Computed values

Ga3Ir3TiHf2Mg3 (Imm2); rev-vdW-DF2 (remark: doubtful: it includes the strain energy of another functional's geometry); MgTiIrGa–MgHfIrGa mixing energy (F-43m endmembers as reference) -4.711 meV atom⁻¹